At the r2SCAN+rVV10 level, La4BrCl3 in R-3m shows a unit-cell volume (hexagonal axes) of 620.2 Å³ and a number of formula units Z of 3.
According to r2SCAN, tetragonal Ca3SbBrCl2 in P4/mmm has a unit-cell volume (7 atoms) of 216.2 Å³.